At the r2SCAN+rVV10 with HSE06 band edges level, I-42d CdSiAs2(110) on P-4m2 AlGaAs2(112) [zincblende (110)], fit 3 (remark: not checked against measurements) shows a barrier height for holes going from the film to the substrate of 0.07 eV and a barrier height for electrons going from the substrate to the film of -0.22 eV.